Task: estimate the PET-MAD-S 1.6 (machine-learned potential) result for TiRh2In [P4/mmm] (remark: doubtful: it relaxed to a cell whose proportions differ from the given one's by over 8%).
Answer: unit cell volume (4 atoms) 63.21 Å³

Q: What does r2SCAN meta-GGA give for La7Ge3 [P6_3mc]?
A: The unit cell volume is 643.6 Å³, the number of formula units Z is 2 and the volume per atom is 32.18 Å³.

Task: estimate the PET-OMat-S (machine-learned potential) result for IrNiSi2 [Pmn21].
Answer: volume of the unit cell 108.3 Å³, number of formula units Z 2 and volume per atom 13.54 Å³

Task: estimate the GFN1-xTB (tight binding) result for InGa3P3Sb [R3m].
Answer: volume of the unit cell (hexagonal axes) 585.4 Å³ and number of formula units Z 3